First-principles data

lithium silver selenide LiAgSe (Cmme) | PBEsol | mean clamped-ion dielectric constant: 6.262 | zero-frequency electronic refractive index (directional average): 2.502
LiBrF2 (P63/mmc) | PBEsol (remark: doubtful) | mean clamped-ion dielectric constant: 2.797 | zero-frequency electronic refractive index (directional average): 1.673
LaYO2H2 (P-4m2), 1/1 SL | SG4 | mean clamped-ion dielectric constant: 5.018 | zero-frequency electronic refractive index (directional average): 2.240 | double refraction (n_e − n_o): 0.000
gold zinc chloride Au2ZnCl4 (I-42m) | PBEsol (remark: doubtful) | mean clamped-ion dielectric constant: 4.797 | zero-frequency electronic refractive index (directional average): 2.190
Mg2SiTe4 (I-42m) | r2SCAN | mean clamped-ion dielectric constant: 5.737 | zero-frequency electronic refractive index (directional average): 2.395
RbBrF2 (P63/mmc) | LDA | mean clamped-ion dielectric constant: 2.316 | zero-frequency electronic refractive index (directional average): 1.522 | double refraction (n_e − n_o): 0.197
cesium potassium gold antimonide CsK3Au2Sb2 (Pm) | r²SCAN+D4 (remark: doubtful) | mean clamped-ion dielectric constant: 6.740 | zero-frequency electronic refractive index (directional average): 2.596
KPSSe2 (Immm) | PBEsol (remark: doubtful) | mean clamped-ion dielectric constant: 5.596 | zero-frequency electronic refractive index (directional average): 2.365